First-principles data

According to r2SCAN, monoclinic Sc$_8$NiCu$_2$ in C2/m has a states at the Fermi level per eV per atom of its element (Sc 3d) of 0.58, a states at the Fermi level per eV per atom of its element (Ni 3d) of 0.35 and a states at the Fermi level per eV per atom of its element (Cu 3d) of 0.060.
At the r2SCAN+rVV10 with HSE06 band edges level, F$_\text{Te}$ in monoclinic Mg$_2$HgTe$_3$ in Cc (site 4a at 0.37 0.09 0.12, in the growth that favours it most) shows a formation energy with Fermi level at valence band top (charge +1) of 0.40 eV, a formation energy with Fermi level at valence band top (charge -1) of 2.82 eV, a formation energy with Fermi level at valence band top (charge -2) of 5.02 eV and a formation energy with Fermi level at valence band top (charge -3) of 6.73 eV.
At the r2SCAN level, monoclinic SmNbO$_4$ (at 300 K) shows a lattice thermal conductivity (a) of 4.4 W/(m K), a lattice thermal conductivity (b) of 3.4 W/(m K) and a lattice thermal conductivity (c) of 4.5 W/(m K).
At the r2SCAN level, monoclinic Y$_6$GeAs$_2$S$_3$ in C2/m shows a states at the Fermi level of 0.25 per eV per atom.
At the r2SCAN+rVV10 with HSE06 band edges level, N$_\text{Se}$ in hexagonal CdSe in P6$_3$mc (site 2b at 1/3 2/3 0.44, in the growth that favours it most) shows a formation energy with Fermi level at valence band top (charge -1) of 3.75 eV.
According to r2SCAN+rVV10, triclinic IrS$_2$ in P$\bar{1}$ has a states at the Fermi level per eV per atom of its element (Ir 5d) of 0.033 and a states at the Fermi level per eV per atom of its element (S 3p) of 0.017.
According to r2SCAN, CrMnFe2 in F-43m has an elastic constant (C11) of 182 GPa, an elastic constant (C12) of 86.6 GPa and an elastic constant (C44) of 106 GPa.
At the PBEsol level, orthorhombic SnSiO$_4$ in Cmmm (-4.5% biaxial strain in the (001) plane) shows a calculated band gap of 2.87 eV.
At the PET-OMAD-S (machine-learned potential) level, tetragonal LiCaBN$_2$ in I$\bar{4}$m2 shows a lowest optical phonon at the zone centre (negative if imaginary) of 112.1 cm⁻¹.
According to r2SCAN, cubic HfPdAgIn in F$\bar{4}$3m has an absorption of a small sphere in water (400 to 700 nm) of 16 μm²/μm³ and an absorption of a small sphere in water (700 to 1350 nm) of 5.2 μm²/μm³.
According to r2SCAN with HSE06 band edges, Ga$_\text{Sn}$ in half-Heusler ZrNiSn (in the growth that favours it most) has a formation energy with Fermi level at valence band top (charge 0) of 0.73 eV and a formation energy with Fermi level at valence band top (charge -1) of 0.76 eV.
According to r2SCAN+rVV10, hexagonal FrCeS$_2$ in P6$_3$/mmc has a formation energy of -2.09 eV/atom.